Fe2O3 [R-3c] was studied in CHGNet 0.3.0 (machine-learned potential), where its unit cell volume (hexagonal axes) equals 320.0 Å³, its number of formula units Z equals 6 and its volume per atom equals 10.67 Å³.
ordered In0.6Al0.4Sb [Cm] was studied in DFT-PBEsol, where its cell volume equals 645.4 Å³ and its number of atoms in the cell equals 20.
RbTiO(PO4) [Pna21] was studied in revPBE, where its cell volume equals 951.7 Å³ and its number of atoms in the cell equals 64.
Within PET-OMat-S (machine-learned potential), Cd12V [Im-3] is found to have a unit cell volume of 589.1 Å³ and a number of formula units Z of 2.
A15 Mo3Si [Pm-3n] was studied in DFT-PBEsol, where its volume of the conventional unit cell equals 114.9 Å³ and its number of formula units Z equals 2.
Within DFT (LDA), cubic Ag2O [Pn-3m] is found to have a unit-cell volume (6 atoms) of 101.2 Å³.
SnPbO2 [P4mm] was studied in PBE+D3(BJ), where its unit cell volume (4 atoms) equals 74.80 Å³.
Within DFT-PBE, SnHfO4 [P-4m2] is found to have a volume of the conventional unit cell of 69.82 Å³ and a number of formula units Z of 1.